When cubic Nb3W5 (space group Im-3m, no. 229) is calculated with vdW-DF2, the volume of the conventional unit cell is 284.1 Å³ and the number of formula units Z is 2.